1. FeCo<sub>3</sub>Ru<sub>4</sub>Ni<sub>6</sub> (Pm, monoclinic): DFT-HSE06 (remark: doubtful: the cell isn't fully relaxed) D(E) averaged from about 0.4 eV below to about 0.4 eV above E<sub>F</sub> 0.385 states/eV per atom, degree of spin polarisation around E<sub>F</sub> -24.92 %, maximum local spin moment 3.345 μB